DFT results

Formula & Space group & System & Functional & Remark & Result \\
\hline
monoclinic Ge4Sn3 & Cm & neutral Ge on the Sn site (site 1 of 6), supercell of 42 atoms, under tin-rich conditions & HSE06 & doubtful: it includes the strain energy of another functional's geometry & formation energy E_f -0.05 eV \\
trigonal H6NaRb2Rh & P-3m1 & - & HSE06 & - & electron band mass 0.90 mₑ \\
Mg4Ga2N & I41/amd & (001) surface & r2SCAN & - & E_surf 1.00 J m⁻² \\
rhombohedral Rb3S8SnY3 & R-3m & - & r2SCAN+rVV10 shifted to the HSE06 gap & - & ordinary-ray index of refraction at a wavelength of 589 nm 2.34; RI at 589 nm (along c) 2.19 \\
orthorhombic CoGd2Sn4 & Amm2 & - & r2SCAN & - & electronic density of states at the Fermi level N(EF) 0.45 per eV per atom \\
orthorhombic AsCaNSr2 & Imma & - & r2SCAN+rVV10 & - & density-of-states mass of conduction electrons 0.27 mₑ; CB effective density of states at 300 K 3.4e+18 cm^-3; energy separation to the next conduction band 0.32 eV; effective mass (holes) 0.44 mₑ; mdh* 0.48 mₑ; effective DOS Nv (T = 300 K) 8.4e+18 cm^-3 \\
tetragonal CdNa6O4 & P42/nmc & - & HSE06 & - & calculated minimum direct band gap 2.85 eV; calculated Eg (with SOC) 2.83 eV \\
monoclinic B6Ca2O11 & P21/c & - & r2SCAN & - & B 2p orbital occupancy per atom 1.1; mean energy of the filled boron 2p states measured from the valence band edge -5.57 eV; O 2p orbital occupancy per atom 5.0; mean energy of the filled oxygen 2p states measured from the valence band edge -3.31 eV \\